At the r2SCAN level, La2HfO5 (space group Cmcm) shows a static k value of 15.
According to r2SCAN, AlBLa2Pt6 (space group I4mm, No. 107) has an optical reflectivity R at 450 nm of 52 %, an optical reflectivity R at 550 nm of 54 %, an optical reflectivity R at 633 nm of 60 % and an optical reflectivity R at 650 nm of 62 %.